DFT results

ordered Sr0.5Ca0.5PbTe2 (space group P2/m) by HSE06 hybrid DFT => unit cell volume (8 atoms) 280.7 Å³
NiAg2CuSn4 (space group C2/m) by HSE06 hybrid DFT => volume of the conventional unit cell (16 atoms) 327.1 Å³
BeAlB4 (space group P6/mmm) by r2SCAN meta-GGA => cell volume (6 atoms) 46.62 Å³
LiNbO3-type zinc metatitanate (space group R3c) by BEEF-vdW => volume of the unit cell (hexagonal axes, Z = 6) 323.0 Å³
Ta4NiGa (space group P4/mcc) by r2SCAN meta-GGA => unit cell volume 193.9 Å³, number of atoms in the cell 12
LaPtAs (space group P63/mmc) by mBEEF => unit-cell volume (Z = 2) 132.7 Å³
ordered Sr1.5Ca1.5NbO4 (space group Fmmm) by DFT (PBEsol) => unit cell volume (64 atoms) 869.4 Å³
ZrFe4Co (space group R3m) by DFT (PBEsol) => unit-cell volume (hexagonal axes) 226.9 Å³, number of formula units Z 3, volume per atom 12.60 Å³
GaBAs2 (space group Pmn21) by PBEsol+D3(BJ) => cell volume 137.8 Å³, number of formula units Z 2, volume per atom 17.22 Å³
TbNiAl2 (space group Cmcm) by PET-OMat-S (machine-learned potential) => unit cell volume 286.4 Å³, number of formula units Z 4, volume per atom 17.90 Å³
Pb2HgO2I2 (space group C2/m) by rVV10 => volume of the conventional unit cell 372.5 Å³, number of formula units Z 2
Cu2GaBSe4 (space group I-4) by r2SCAN meta-GGA => unit-cell volume (Z = 2) 308.6 Å³
NiAs-type MgS (space group P63/mmc) by MACE-MPA-0 (machine-learned potential) => volume of the conventional unit cell 71.29 Å³, number of atoms in the cell 4
Y2AgSn (space group Fm-3m) by r²SCAN-L => conventional cell volume (16 atoms) 402.2 Å³
CaAg2S2 (space group I4/mmm) by MS1 => unit cell volume 203.5 Å³, number of atoms in the cell 10
ZnPtAl5 (space group P4/mmm) by r2SCAN meta-GGA => unit cell volume 115.9 Å³, number of atoms in the cell 7
Be3MgS3Se (space group P3m1) by r²SCAN+SOC => unit cell volume (Z = 1) 136.7 Å³
alpha-quartz silicon dioxide by DFT (PBEsol) => unit-cell volume 115.4 Å³, number of atoms in the cell 9, volume per atom 12.82 Å³
Ca3CdSe3S (space group Pm-3m) by r²SCAN+rVV10 => unit cell volume (Z = 1) 194.6 Å³, volume per atom 24.33 Å³
Ca3LaPb8 (space group P-4m2) by DFT (PBE) => unit cell volume (Z = 1) 413.2 Å³
moncheite (platinum ditelluride) by vdW-DF (remark: doubtful: it relaxed to a cell whose proportions differ from the given one's by over 8%) => unit cell volume (3 atoms) 86.53 Å³
CaGeF6 (space group Fm-3m) by TM => unit cell volume 535.5 Å³, number of atoms in the cell 32
K2TeI2Cl4 (space group I4/m) by r²SCAN+rVV10 => unit cell volume (18 atoms) 592.4 Å³
Cu5FeS4 (space group R3m) by r2SCAN meta-GGA => conventional cell volume (hexagonal axes) 961.2 Å³, number of atoms in the cell 60